Calculated properties

DFT-PBEsol predicts that monoclinic EuTiBO5 (space group #15) has an energy to promote an f electron to empty band states (Hubbard-I limit) of 8.1 eV.